Compound & Symmetry & Theory & Result \\
\hline
Hg$_2$SSe & #160 & MACE-MPA-0 (machine-learned potential) & volume of the unit cell (hexagonal axes) 348.8 Å³; number of formula units Z 3 \\
Cs$_6$B$_2$AsP$_3$ & #1 & DFT (r2SCAN) & cell volume V 454.9 Å³; number of atoms in the cell 12 \\
Ag$_3$Au$_2$Ga & #25 & DFT (r2SCAN) & cell volume V 103.6 Å³; number of atoms in the cell 6 \\
Sr$_4$Cu$_2$WMoO$_{12}$ & #83 & DFT (r2SCAN) & unit cell volume 247.4 Å³; number of atoms in the cell 20; volume per atom 12.37 Å³ \\
TlMg$_5$RhSn$_{11}$O$_{30}$ & #8 & hybrid DFT (HSE06) & unit cell volume (Z = 2) 1255 Å³ \\
Zr$_2$TiC$_3$ & #139 & DFT (LDA) & unit cell volume 139.2 Å³; number of atoms in the cell 12 \\
NaCeMoO$_4$ & #74 & r²SCAN+U & unit cell volume (Z = 4) 418.6 Å³ \\
rock salt lithium chloride & - & DFT (r2SCAN) & volume of the conventional unit cell 132.0 Å³; number of formula units Z 4; volume per atom 16.50 Å³ \\
GdYBi$_2$ & #166 & PET-OMat-S (machine-learned potential) & volume of the unit cell (hexagonal axes) 388.3 Å³; number of atoms in the cell 12 \\
Fe$_2$CoPt$_3$ & #10 & EAM (force field) & cell volume (6 atoms) 77.02 Å³; volume per atom 12.84 Å³ \\
yttrium orthoniobate & #65 & DFT-PBEsol & cell volume (12 atoms) 157.1 Å³; volume per atom 13.09 Å³ \\
YNiRh & #187 & BEEF-vdW & volume of the unit cell 55.95 Å³; number of formula units Z 1 \\
Ag$_2$Sn$_5$ & #12 & DFT-PBEsol & volume of the unit cell 329.6 Å³; number of atoms in the cell 14 \\
HfZr$_2$NbN$_4$ & #187 & PET-MAD-S 1.6 (machine-learned potential) & unit cell volume 92.24 Å³; number of formula units Z 1; volume per atom 11.53 Å³ \\
Hf$_2$PSe$_2$ & #166 & r²SCAN+rVV10 & conventional cell volume (hexagonal axes) 328.4 Å³; number of formula units Z 3 \\
Cd4HgSSe4 & R3m & DFT (LDA) & cell volume V (hexagonal axes) 791.0 Å³; number of formula units Z 3; volume per atom 26.37 Å³ \\
TiNb$_5$W$_2$C$_4$ & #6 & DFT-PBEsol & unit-cell volume 158.3 Å³; number of formula units Z 1 \\
double perovskite Cs$_2$CuSbCl$_6$ & - & DFT (r2SCAN) & cell volume 1121 Å³; number of atoms in the cell 40 \\
Pd$_2$PbBi & #8 & r²SCAN+rVV10 & cell volume V (16 atoms) 332.6 Å³ \\
Nb$_3$V$_3$Al$_2$ & #107 & PET-OMat-S (machine-learned potential) & unit-cell volume 254.9 Å³; number of formula units Z 2; volume per atom 15.93 Å³ \\
VNiRuGa & #119 & DFT (r2SCAN) & unit cell volume (Z = 2) 101.4 Å³ \\
TiP-type zirconium monoarsenide & - & PET-OMAD-S (machine-learned potential) & conventional cell volume 159.0 Å³; number of atoms in the cell 8 \\
Sr$_4$AsSbBr$_2$ & #10 & optB88-vdW & conventional cell volume (8 atoms) 278.3 Å³ \\
LiC$_2$S$_2$ & #12 & DFT (LDA) & volume of the conventional unit cell (Z = 4) 335.2 Å³ \\
Ir$_2$PbGa$_2$ & #194 & DFT (r2SCAN) & unit cell volume 186.3 Å³; number of atoms in the cell 10 \\
Sc$_5$Rh & #12 & DFT (r2SCAN) & cell volume V (12 atoms) 265.7 Å³ \\
CoAgAu$_5$ & #160 & SevenNet-0 (machine-learned potential) & unit-cell volume (hexagonal axes, 21 atoms) 361.4 Å³ \\
rutile titanium(IV) oxide & - & r²SCAN+D4 & volume of the conventional unit cell (6 atoms) 61.98 Å³; volume per atom 10.33 Å³ \\
Ti4PN2S & P-6m2 & DFT (r2SCAN) & unit cell volume 97.04 Å³; number of formula units Z 1 \\
NaTiVO$_4$ & #11 & DFT (r2SCAN) & cell volume V (14 atoms) 169.4 Å³ \\
Zr$_2$AgSi & #123 & OFR2 & conventional cell volume 72.65 Å³; number of atoms in the cell 4; volume per atom 18.16 Å³ \\
Mn$_2$OSe & #122 & BEEF-vdW & unit-cell volume 288.0 Å³; number of atoms in the cell 16 \\